Crystal; Space group; Functional; Remark; Result
SiC; P3m1; PET-MAD-S 1.6 (machine-learned potential); -; "volume of the conventional unit cell 103.5 Å³; number of formula units Z 5"
MgBeZn4S6; Cm, No. 8; DFT (PBEsol); -; "unit cell volume 451.6 Å³; number of formula units Z 2"
CsRbHCl; R3m, No. 160; PET-MAD-S 1.6 (machine-learned potential); -; "volume of the unit cell (hexagonal axes, Z = 3) 414.8 Å³; volume per atom 34.56 Å³"
Li6AsSb; P-6m2, No. 187; DFT (PBEsol); -; "cell volume 141.9 Å³; number of formula units Z 1"
MoWO6; P4/n, No. 85; HSE06 hybrid DFT; -; "unit-cell volume 220.3 Å³; number of formula units Z 2"
Pd16AuSe31; P1, No. 1; r2SCAN meta-GGA; -; unit cell volume (Z = 1) 995.5 Å³
ScNaSe2; R3m; MACE-MPA-0 (machine-learned potential); -; "volume of the conventional unit cell (hexagonal axes) 311.7 Å³; number of atoms in the cell 12"
SnSiO4; I-4, No. 82; r2SCAN meta-GGA; -; "conventional cell volume (12 atoms) 214.5 Å³; volume per atom 17.88 Å³"
SrBe(OH)4; P21, No. 4; r2SCAN+rVV10; -; unit cell volume (20 atoms) 174.8 Å³
ZrTa3O6; R-3; r2SCAN meta-GGA; -; "volume of the unit cell (hexagonal axes) 839.3 Å³; number of formula units Z 6; volume per atom 13.99 Å³"
MgGa2Zn2; I4/mmm, No. 139; MACE-MPA-0 (machine-learned potential); -; unit cell volume (10 atoms) 182.9 Å³
Ta5Nb2; I4/mmm, No. 139; DFT (PBEsol); -; unit cell volume (14 atoms) 246.5 Å³
GaAl4P2Sb3; Cm, No. 8; r2SCAN meta-GGA; -; unit cell volume (20 atoms) 507.9 Å³
HfNbC2; R-3m; r2SCAN meta-GGA; -; unit-cell volume (hexagonal axes, Z = 3) 141.7 Å³
RuCoPd2Si8; P2/m, No. 10; PET-OMat-S (machine-learned potential); doubtful: it relaxed to a cell whose proportions differ from the given one's by over 8%; "volume of the unit cell (Z = 1) 181.0 Å³; volume per atom 15.08 Å³"
LaAl2B; P6222; MACE-MPA-0 (machine-learned potential); -; volume of the conventional unit cell (Z = 3) 225.0 Å³
Mg2TiSiN4; Pmn21, No. 31; revTPSS; -; "cell volume 185.6 Å³; number of formula units Z 2; volume per atom 11.60 Å³"
Pr2CrSbAs; P63/mmc, No. 194; DFT (PBE); -; "unit cell volume 268.6 Å³; number of formula units Z 2"
Ho4As3S; I4/mmm; r2SCAN meta-GGA; -; "conventional cell volume 370.7 Å³; number of formula units Z 2"
stannic carbonate; R-3, No. 148; r2SCAN+rVV10; -; cell volume V (hexagonal axes, 27 atoms) 302.9 Å³
Ni2VPb; Cmcm, No. 63; r2SCAN meta-GGA; -; volume of the unit cell (Z = 4) 266.7 Å³
GdAgGe; P-62m, No. 189; DFT (PBEsol); -; "volume of the unit cell 183.1 Å³; number of formula units Z 3"
Pb5S2Se3; I4/mmm, No. 139; CAM-B3LYP+SOC; -; "unit cell volume 579.0 Å³; number of atoms in the cell 20"
SnGe2O6; C2/c; r2SCAN+rVV10; -; conventional cell volume (36 atoms) 469.8 Å³
Co2AgAl; Fmmm, No. 69; MACE-MPA-0 (machine-learned potential); -; "cell volume V 212.9 Å³; number of atoms in the cell 16"
La3ScS4; Pm-3m, No. 221; SevenNet-0 (machine-learned potential); -; "cell volume V 190.0 Å³; number of atoms in the cell 8; volume per atom 23.75 Å³"
stannic oxide; P3121, No. 152; SevenNet-l3i5+D3(BJ) (machine-learned potential); -; unit cell volume (9 atoms) 145.9 Å³
Sn2GeTe3; C2/m; PET-OMat-S (machine-learned potential); -; cell volume (12 atoms) 370.0 Å³
Sc4RhCo2Hg; R-3m, No. 166; r2SCAN meta-GGA; doubtful; "unit cell volume (hexagonal axes) 422.6 Å³; number of formula units Z 3"
Ti2SiO6; C2; HSE06 hybrid DFT; -; "cell volume 370.6 Å³; number of atoms in the cell 18"
TiSn3O8; R-3, No. 148; rigid-ion Morse (force field); -; "volume of the conventional unit cell (hexagonal axes) 388.6 Å³; number of atoms in the cell 36; volume per atom 10.79 Å³"
Mg6TeS5; P31m, No. 157; r2SCAN meta-GGA; -; "volume of the unit cell 289.5 Å³; number of atoms in the cell 12"